In$_{2}$HfO$_{5}$ (#62) was studied in HSE, where its computed band gap equals 3.12 eV.

C$_{4}$H$_{5}$N$_{3}$S (#14) was studied in r2SCAN+rVV10, where its electrons per atom (filled shells, C 2p) equals 2.6, its band centre from the valence band top (filled shells, C 2p) equals -5.24 eV, its electrons per atom (filled shells, H 1s) equals 0.6, its band centre from the valence band top (filled shells, H 1s) equals -5.50 eV, its electrons per atom (filled shells, N 2p) equals 3.2 and its band centre from the valence band top (filled shells, N 2p) equals -3.82 eV.

Within r²SCAN, MgPtZn4 (P6/mmm) is found to have an interband ε2 (3 eV) of 12 and an interband ε2 (5 eV) of 6.5.

Within r²SCAN, Ag2Zn3Ga8 (Cmmm) is found to have a volume of 18.1 Å³ per atom.

Pr on Sr's site in Sr2GaAlSe5 (Cmc21) (site 4a at 0 0.12 0.38) was studied in r2SCAN+rVV10 with HSE06 band edges (remark: 4f levels left out), where its transition level above valence band (+1/0) equals 2.24 eV and its transition level below conduction band (+1/0) equals 0.03 eV.

Ca$_{5}$Ga$_{6}$O$_{14}$ (#36) was studied in r²SCAN, where its electronic permittivity equals 3.23, its ionic permittivity equals 7.26, its refractive index equals 1.80, its birefringence equals 0.005, its reflectance below the gap equals 0.081 and its electronic polarisability equals 34.5 Å³ per formula unit.

Cs2LiAsO4 (Cmc21) was studied in r²SCAN, where its field gradient Vzz (Li) equals 0.159 ×10²¹ V/m², its field gradient's asymmetry (Li) equals 0.57, its quadrupole coupling size (Li) equals 0.153 MHz, its highest NQR line (Li) equals 0.081 MHz, its field gradient Vzz (As) equals 1.54 ×10²¹ V/m² and its field gradient's asymmetry (As) equals 0.44.

Within a dielectric-dependent hybrid + SOC, the KTaO$_{3}$/Pb$_{0.5}$Ca$_{0.5}$HfO$_{3}$ interface, strained to KTaO$_{3}$ (001) is found to have a hole barrier from the first layer into the second of -1.149 eV, a computed first layer's gap of 3.775 eV and a computed second layer's gap of 4.327 eV.

CsBaCr3F12 (C2/c) was studied in r2SCAN+U, where its field gradient Vzz (Cs) equals 3.40 ×10²¹ V/m², its field gradient's asymmetry (Cs) equals 0.58, its quadrupole coupling size (Cs) equals 0.282 MHz, its highest NQR line (Cs) equals 0.058 MHz, its field gradient Vzz (Ba) equals -10.7 ×10²¹ V/m² and its field gradient's asymmetry (Ba) equals 0.27.

Within GGA-PBEsol, the (001) surface of ScCr2Te4 (C2/m) (6.1 Å film) is found to have a mean distance to the nearest neighbour of 2.548 Å, a distance between the film's outermost nuclei of 4.458 Å and a shortest distance between two atoms of 2.328 Å.

Within r²SCAN, orthorhombic PrBO$_{3}$ (at 600 kelvin) is found to have a median free path (heat carriers) of 7.1 nm, a median speed (heat carriers) of 3.0 km/s and a median lifetime (heat carriers) of 2.4 ps.

Within r2SCAN+rVV10, C$_{10}$H$_{10}$Br$_{2}$CdN$_{2}$S$_{2}$ (#43) is found to have a mean electron effective mass of 5.20 electron masses.

Within r²SCAN, CaZn4 (I4/mmm) is found to have a resistivity times mean free path along worst axis of 12.8 ×10⁻¹⁶ Ω m².

Mobile holes (h⁺) in Mg$_{2}$Al$_{2}$Se$_{5}$ (#164) was studied in r2SCAN + SOC, where its Seebeck coefficient at 900 K (doping 1e+18 per cm³) equals 670 μV/K, its Seebeck coefficient at 900 K (doping 1e+19 per cm³) equals 472 μV/K, its Seebeck coefficient at 900 K (doping 1e+20 per cm³) equals 286 μV/K and its Seebeck coefficient at 900 K (doping 1e+21 per cm³) equals 143 μV/K.

Within r²SCAN, NaMnO$_{4}$ (#14) is found to have an electron density of states mass of 5.1 m_e, an effective density of conduction states at 300 K of 2.9e+20 per cm³, a distance to the next conduction band of 0.00 eV, a hole mass of 14 m_e, a hole density of states mass of 15 m_e and an effective density of valence states at 300 K of 1.5e+21 per cm³.

Within r²SCAN, Chevrel-phase ThMo$_{6}$S$_{8}$ is found to have an energy above hull of 0.0 meV/atom, a cohesive energy of 5.33 eV/atom, a density of 6.42 g/cm³ and a formation energy with spin-orbit coupling of -1.100 eV/atom.

TaAg$_{2}$Ga$_{3}$ (#99) was studied in r²SCAN, where its volume equals 17.0 Å³ per atom.

BaSrGe$_{4}$Sb$_{4}$ (#10) was studied in r2SCAN+rVV10 (remark: without LO-TO splitting), where its highest zone-center phonon frequency equals 176 cm⁻¹.

IrNb$_{3}$(PO$_{4}$)$_{6}$ (#146) was studied in r²SCAN, where its electrons per atom (filled shells, O 2p) equals 5.0 and its band centre from the valence band top (filled shells, O 2p) equals -5.16 eV.

Sr$_{4}$NiRe$_{2}$O$_{12}$ (#166) was studied in a test of r2SCAN's magnetic order (no splitting calculated) (remark: not an altermagnet), where its mean altermagnetic splitting in HSE06 equals 0.000 eV.

Within r2SCAN with HSE06 band edges, the InAlP$_{2}$ (110)–V$_{3}$Si interface (remark: this method failed a lab check: a barrier's change between two contacts on one III–V crystal; this method failed a lab check: a barrier's change between two nitrides or other such compounds on Si or Ge) is found to have an electron barrier of 0.87 eV and a hole barrier of 1.36 eV.

Within r2SCAN+rVV10, Cs$_{2}$PbBr$_{2}$Cl$_{4}$ (#139) is found to have a field gradient Vzz (Cs) of 0.48 ×10²¹ V/m², a field gradient's asymmetry (Cs) of 0.00, a quadrupole coupling size (Cs) of 0.040 MHz, a highest NQR line (Cs) of 0.009 MHz, a field gradient Vzz (Pb) of -5.35 ×10²¹ V/m² and a field gradient's asymmetry (Pb) of 0.00.

Within r²SCAN, NiMn$_{2}$N$_{2}$ (#139) is found to have a states at the Fermi level per eV per atom of its element (Ni 3d) of 0.55, a states at the Fermi level per eV per atom of its element (Mn 3d) of 0.16 and a states at the Fermi level per eV per atom of its element (N 2p) of 0.086.

Within r2SCAN+rVV10, C$_{18}$H$_{18}$O$_{2}$S$_{2}$ (#14) is found to have a mean Bader charge (C) of 0.08 e, a mean Bader charge (H) of 0.05 e, a mean Bader charge (O) of -1.19 e and a mean Bader charge (S) of 0.03 e.